Formula & Space group & Case & Functional & Result \\
\hline
AgH$_{3}$C$_{5}$O$_{3}$S & P$\bar{1}$, triclinic & at a temperature of 300 K & r2SCAN & 50% quantile of the κ$_{L}$-weighted phonon frequency distribution for a 100 nm grain size 30 cm⁻¹ \\
AgCd$_{2}$AlTe$_{4}$ & I$\bar{4}$2m, tetragonal & at a temperature of 300 K & r2SCAN+rVV10 & 50% quantile of the κ$_{L}$-weighted phonon frequency distribution for a 100 nm grain size 29 cm⁻¹; 90% quantile of the κ$_{L}$-weighted phonon frequency distribution for a 100 nm grain size 78 cm⁻¹ \\